Calculated properties

rhombohedral CuZnSe2 in R3m was studied in r2SCAN meta-GGA, where its bulk elastic modulus equals 70 GPa.
Nd2MgIrO6 in P21/c was studied in r2SCAN meta-GGA, where its bulk elastic modulus equals 173 GPa.
Within r²SCAN+rVV10, orthorhombic CdAl2SiN4 in Cmc21 is found to have a bulk elastic modulus of 200 GPa.
SrCu2GeS4 in P3121 was studied in r2SCAN meta-GGA, where its bulk elastic modulus equals 65 GPa.
CsCl-type LiHg was studied in r²SCAN+rVV10, where its bulk elastic modulus equals 40 GPa.
Within r2SCAN meta-GGA, Ba2HfTiO6 in P4mm is found to have a bulk elastic modulus of 154 GPa.
cubic scandia in Ia-3 was studied in r2SCAN meta-GGA, where its bulk elastic modulus equals 182 GPa. Measurements on Sc2O3 (Ia-3) find a bulk modulus of 154 GPa.
TiVS3 in R-3 was studied in r2SCAN meta-GGA, where its bulk elastic modulus equals 92 GPa.
Within r2SCAN meta-GGA, triclinic SrPbLa2Ni2Ru2O12 in P1 is found to have a bulk elastic modulus of 164 GPa.
Within PET-MAD-S 1.6 (machine-learned potential), tetragonal W4MoAl in P4/mmm is found to have a bulk elastic modulus of 220 GPa.
Sr2RhPtGa4 in Amm2 was studied in r2SCAN meta-GGA, where its bulk elastic modulus equals 63 GPa.
orthorhombic Al5Sb3Te3 in I212121 was studied in r²SCAN+rVV10, where its bulk elastic modulus equals 41 GPa.